DFT results

Q: What does r2SCAN with spin–orbit coupling give for Sn3GeTe4 [R3m] (remark: The undoped crystal's own electrons and holes change the coefficient by 10 μV/K or more up to 10¹⁸ per cm³ at 300 K, up to 10¹⁹ at 600 K and up to 10¹⁹ at 900 K, and the second set's often at heavier doping and lower temperature too. Those values hang on the gap, and on giving electrons and holes the same relaxation time. r2SCAN usually makes a gap too narrow. HSE06 gives these bands a gap of 0.17 eV)?
A: The undoped Seebeck coefficient (a, 300 K) is 24 μV/K, the undoped Seebeck coefficient (a, 600 K) is 85 μV/K, the undoped Seebeck coefficient (a, 900 K) is 122 μV/K, the undoped Seebeck coefficient (c, 300 K) is 105 μV/K, the undoped Seebeck coefficient (c, 600 K) is 106 μV/K and the undoped Seebeck coefficient (c, 900 K) is 79 μV/K.

Task: estimate the HSE result for a randomly substituted solid solution of Y2Mo0.5Ti1.5O7 [Fd-3m, #227].
Answer: calculated band gap 1.73 eV

Q: What does HSE give for Sc_i in Sc3YO6 [Ia-3, #206]?
A: The emission width at 300 K (hole capture at charge +2) is 0.56 eV.

Q: What does r²SCAN give for Bi5Gd3O12 [I-43m, #217]?
A: The isochoric specific heat at 298 K is 0.243 J/(g K).

Q: What does r2SCAN+rVV10 give for PbIn2GeTe2 [Cm, #8] ((001) plane strained biaxially by +3%) (remark: doubtful: differences from other cells or methods may come from unequal k-meshes, smearings or other settings)?
A: The lowest optical phonon at the zone centre (negative if imaginary) is 28.47 cm⁻¹.

Task: estimate the r2SCAN with spin–orbit coupling result for holes in LiScS2 [R-3m].
Answer: Seebeck coefficient at 900 K (doping 1e+18 per cm³) 746 μV/K, Seebeck coefficient at 900 K (doping 1e+19 per cm³) 548 μV/K, Seebeck coefficient at 900 K (doping 1e+20 per cm³) 351 μV/K and Seebeck coefficient at 900 K (doping 1e+21 per cm³) 162 μV/K

Q: What does PET-OMat-S (machine-learned potential) give for a neutral Cl vacancy (site 1 of 3) in KMnCl3 [P-1] (30-atom cell, from the pure elements)?
A: The formation energy is 3.41 eV.

Task: estimate the r²SCAN result for a randomly substituted solid solution of NbxZr1−xB2 (x = 0.75) [P6/mmm, #191].
Answer: volume 9.5 Å³ per atom

Task: estimate the TASK result for Ag6TeSe6 [R-3m, #166].
Answer: density of states within about 0.4 eV of the Fermi level 0.399 states/eV per atom

Q: What does r²SCAN give for Fe [P63/mmc]?
A: The colour CIELAB (L*) is 78, the colour CIELAB (a*) is 2, the colour CIELAB (b*) is -2 and the colour CIELAB (C*) is 3.

Task: estimate the r2SCAN+rVV10 result for a self-trapped electron polaron in 1T-titanium(IV) sulfide (remark: no self-trapped carrier was found).
Answer: trapping energy 0.00 eV

Q: What does r²SCAN give for the (110) surface of SiO2 [I-43m] (ending in half a plane of O over 2 Si)?
A: The surface energy is 1.52 J/m².
As measured, SiO2 (phase not stated) has a mean surface energy of 0.3 J/m².